First-principles data

- MoTeS/PtTeS heterobilayer: r2SCAN+rVV10 with HSE06 band edges (remark: this method failed a lab check: barrier for holes) VBO (PtTeS − MoTeS) -0.172 eV
- Ca$_{3}$BN$_{3}$ (P4/mmm, tetragonal), N$_{B}$: r2SCAN with HSE06 band edges (remark: further charges may be stable) (0/−1) level relative to the valence band maximum 1.08 eV, (0/−1) level's depth below the conduction band minimum 0.24 eV
- Rb$_{2}$AlF$_{5}$ (dirubidium pentafluoroaluminate) (P4/mmm, tetragonal): r2SCAN m$_{e}$* in the ab plane 0.61 m₀, electron effective mass along [001] 0.72 m₀
- Sc$_{2}$I$_{2}$Br (C2/m, monoclinic): r2SCAN+rVV10 conduction-band effective mass along b 1.2 m₀, electron effective mass at 14° from the a axis 2.3 m₀, electron effective mass along a direction 14° from the reciprocal axis c* 2.9 m₀
- ScZr$_{2}$Ga$_{2}$ (P4/mbm, tetragonal): r2SCAN imaginary part of the dielectric constant due to interband transitions at 0.5 eV 44, imaginary part of the dielectric constant due to interband transitions at 0.75 eV 41, imaginary part of the dielectric constant due to interband transitions at 1 eV 42, imaginary part of the dielectric constant due to interband transitions at 1.25 eV 33, imaginary part of the dielectric constant due to interband transitions at 1.5 eV 23, imaginary part of the dielectric constant due to interband transitions at 2 eV 13
- spinel manganous ferrite (Fd$\bar{3}$m, cubic), r2SCAN+U relaxed structure: G0W0 from r2SCAN+U calculated smallest valence-to-conduction band separation at the same k-point 1.81 eV
- CsKIn$_{2}$O$_{2}$ (Cm, monoclinic), under +3.6% shear between [001] and [010]: optB88-vdW calculated band gap E$_{g}$ 0.85 eV
- SrOsO$_{3}$ (Pnma, orthorhombic), (100) face, terminated by 2 O over Sr: r2SCAN isotropic part of the surface stress tensor (positive for tension) 2.5 N/m
- SrMg$_{5}$Pb$_{2}$O (Cm, monoclinic): rMS-RPBEl density of states within about 0.2 eV of the Fermi energy 0.287 states/eV per atom
- Ca$_{3}$Hg$_{3}$Sb$_{4}$ (I$\bar{4}$3d, cubic), temperature: 300: r2SCAN lattice contribution to the thermal conductivity at 300 K, maximized over direction (Boltzmann equation, r2SCAN functional) 0.26 W m-1 K-1, isotropic average of the lattice thermal conductivity tensor at 300 K without isotopic disorder (phonon Boltzmann equation, r2SCAN meta-GGA) 0.27 W m-1 K-1, four-phonon contribution to the total scattering rate of heat-carrying phonons at 300 K (BTE, r2SCAN) 23.7 %, phonon mean free path at which the normalized cumulative κ$_{L}$ reaches 0.5 (BTE with r2SCAN, T = 300 K) 3.2 nm, κ$_{ph}$,a (300 K, r2SCAN BTE) 0.26 W m-1 K-1, b-axis κ$_{l}$ at T = 300 K obtained by solving the BTE with the r²SCAN functional 0.26 W m-1 K-1
- Ir3Ni2Cu (P4mm): PBEsol+DMFT largest screened d-shell local moment in the paramagnetic phase 0.205 Bohr magnetons, largest instantaneous d-shell moment m$_{inst}$ 1.060 Bohr magnetons, quasiparticle mass enhancement factor m*/m$_{b}$ 1.316
- Y$_{3}$Ni$_{2}$Ge$_{3}$ (Cmcm, orthorhombic): r2SCAN T$_{c}$ using a Morel–Anderson pseudopotential μ* of 0.10 0.00 K, T$_{c}$ using a Morel–Anderson pseudopotential μ* of 0.16 0.00 K
- Ti$_{2}$WGa (P4/mmm, tetragonal): r2SCAN principal component of the electric field gradient at the titanium site -0.15 ×10²¹ V/m², η$_{Q}$(Ti) 0.00, modulus of the titanium nuclear quadrupole coupling e²Qq/h 0.924 MHz, highest ν$_{NQR}$(Ti) 0.198 MHz, principal component of the electric field gradient at the tungsten site 23.2 ×10²¹ V/m², η$_{Q}$(W) 0.00
- CuPt2O3 (Ama2): r2SCAN calculated smallest valence-to-conduction band separation at the same k-point 0.34 eV
- β-Ta$_{2}$N(10$\bar{1}$0)/α-SeO$_{2}$(100) interface: r2SCAN+rVV10 shortest nearest-neighbour distance across the interface 1.84 angstrom, dipole potential step across the interface -2.07 eV
- CaFeTa$_{2}$N$_{4}$ (Cmcm, orthorhombic): r2SCAN magnetic moment 0.00 μB/atom
- K$_{2}$Li$_{2}$MoO$_{4}$ (C2/m, monoclinic): HSE06 (remark: doubtful) electron effective mass 3.81 m₀
- AgHfF$_{5}$ (Immm, orthorhombic): r2SCAN formation energy -3.19 eV/atom
- K$_{2}$Tl$_{3}$AgBr$_{6}$ (C2/m, monoclinic): r2SCAN+rVV10 energy above hull (E$_{hull}$) 40 meV/atom, atomisation energy per atom 2.92 eV/atom, theoretical density 5.37 g/cm^3, formation energy per atom including spin-orbit coupling -1.132 eV/atom
- Ba$_{4}$P$_{2}$O (I4/mmm, tetragonal): r2SCAN+rVV10 C11 96.0 GPa, C12 20.7 GPa, C13 25.0 GPa, C33 85.7 GPa, C44 18.0 GPa, C66 21.2 GPa
- Cs$_{2}$NaMnF$_{6}$ (C2/m, monoclinic): r2SCAN+U maximum phonon frequency 591 1/cm, highest LO phonon frequency at Γ 591 1/cm, arithmetic mean of the phonon frequencies 213 1/cm, Debye characteristic temperature from the first moment of the phonon spectrum 408 K, largest frequency gap in the phonon band structure 102 1/cm, zero-point vibrational energy 39.6 meV/atom
- YbPdSn (Pnma): r2SCAN ħω_p (intraband, unscreened) 3.10 eV, smallest eigenvalue of the unscreened plasma frequency tensor 2.68 eV, position of the lowest plasmon resonance 13.18 eV, plasmonic quality factor −ε$_{1}$/ε$_{2}$ at 633 nm 0.18, solar absorptivity of the opaque material 42 %, daylight transmittance of a 10 nm film 34 %
- Y$_{6}$AgSe$_{5}$ (C2/m, monoclinic): r2SCAN average atomic basin volume of silver from Bader analysis 35.4 Å³, average atomic basin volume of yttrium from Bader analysis 16.3 Å³, average atomic basin volume of selenium from Bader analysis 31.9 Å³
- GaCu3 (Pm-3m): HSE06 calculated band gap E$_{g}$ 0.00 eV